Simulation summary

AgCuAu [I4mm, No. 107] by DFT-PBEsol -> unit cell volume 89.90 Å³, number of formula units Z 2
Ru3Ni2Si5 [R-3m, No. 166] by PET-OMat-S (machine-learned potential) -> unit cell volume (hexagonal axes, Z = 3) 368.9 Å³
La2Ni4InSi3 [P-4m2, No. 115] by DFT-PBEsol -> cell volume (Z = 1) 166.8 Å³
Pb7S2Se2Te3 [P-1, No. 2] by r2SCAN+rVV10 -> volume of the conventional unit cell (14 atoms) 424.0 Å³